ordered OsSn₀.₅Si₁.₅ (C222₁) by r²SCAN → unit cell volume 757.9 Å³, number of atoms in the cell 48, volume per atom 15.79 Å³
SnGaCa₂N₃ (C2/m) by r²SCAN → unit cell volume (Z = 4) 442.7 Å³
CoPS₃ (C2/m) by LAK → unit cell volume (Z = 4) 407.2 Å³
NiW₂Fe₂ (Cmmm) by PET-OMat-S (machine-learned potential) → unit cell volume (20 atoms) 255.1 Å³
cubic perovskite CsGeCl₃ by AM05 → unit cell volume (5 atoms) 147.5 Å³, volume per atom 29.51 Å³
Co₃NaS₅ (Cmcm) by r²SCAN → unit cell volume (36 atoms) 546.8 Å³
WV (Pm-3m) by WC → unit cell volume (Z = 1) 28.70 Å³
AlIn₅P₆ (Pm) by PET-OMat-S (machine-learned potential) → unit cell volume (12 atoms) 304.6 Å³